Computed values

| formula | space group | functional | result |
|---|---|---|---|
| ScSi2 | Cmcm, #63 | hybrid DFT (HSE06) | unit cell volume 199.4 Å³; number of formula units Z 4 |
| Ba2AsH | P4/nmm, #129 | r2SCAN+rVV10 | unit-cell volume 226.6 Å³; number of atoms in the cell 8 |
| InGaAl2NAs3 | Amm2 | DFT-PBEsol | volume of the conventional unit cell (Z = 2) 326.4 Å³ |
| InAgNa2Se2 | P-6m2, #187 | WC | unit cell volume 136.9 Å³; number of formula units Z 1 |
| Ag2LaGeSb | P4/nmm, #129 | vdW-DF3-opt1 | unit cell volume 227.6 Å³; number of atoms in the cell 10; volume per atom 22.76 Å³ |
| simple cubic Sb | - | DFT-PBEsol | unit cell volume 28.57 Å³; number of atoms in the cell 1 |
| ordered AuTe0.5S0.5 | Cmc2_1, #36 | MACE-MPA-0 (machine-learned potential) | unit-cell volume (16 atoms) 420.9 Å³; volume per atom 26.31 Å³ |
| AlWO4 | C2/m | DFT (r2SCAN) | conventional cell volume (Z = 4) 237.4 Å³; volume per atom 9.890 Å³ |
| CrF3 | R-3c, #167 | DFT (r2SCAN) | unit cell volume (hexagonal axes) 280.8 Å³; number of atoms in the cell 24; volume per atom 11.70 Å³ |
| SnIn3O6 | Ia-3, #206 | DFT (r2SCAN) | conventional cell volume (Z = 8) 1072 Å³ |
| W2NbTaO8 | Cmmm, #65 | DFT (LDA) | unit cell volume 264.6 Å³; number of formula units Z 2; volume per atom 11.02 Å³ |
| Sn2SiGe3 | I-4m2, #119 | PET-OMat-S (machine-learned potential) | volume of the conventional unit cell 324.8 Å³; number of atoms in the cell 12; volume per atom 27.07 Å³ |